Computed values

Cs2CuBr3Cl (Immm) | r2SCAN+rVV10 | copper site moment 0.53 μ_B | chlorine site moment 0.10 μ_B
Rh2CeSi (Cmcm) | r²SCAN | cerium site moment 0.77 μ_B
Pt2RhCo5 (I4mm) | r²SCAN | rhodium site moment 0.94 μ_B | platinum site moment 0.39 μ_B
MnMg30SrO32 (P4/mmm) | r2SCAN+U | manganese site moment 4.20 μ_B
C7H7Cl2CuN7 (P-1) | r2SCAN+rVV10 | copper site moment 0.60 μ_B
MoPdAgO5 (C2/c) | r²SCAN | silver site moment 0.14 μ_B | palladium site moment 0.31 μ_B
AmCs2Br6 (P-3m1) | r2SCAN+rVV10 | americium site moment 5.36 μ_B
NbTi3 (I4/mmm) | r²SCAN | niobium site moment -0.29 μ_B
Sn2CrTl3Se6 (C2/m) | r2SCAN+rVV10 | chromium site moment 2.77 μ_B | tin site moment -0.06 μ_B
HgLiRbF6 (P312) | r²SCAN | mercury site moment 0.57 μ_B | fluorine site moment 0.24 μ_B
Ba6RhAg (R-3) | r²SCAN | rhodium site moment 0.06 μ_B | silver site moment -0.04 μ_B
Cr3TiGe2C2 (P3m1) | r²SCAN | titanium site moment -0.12 μ_B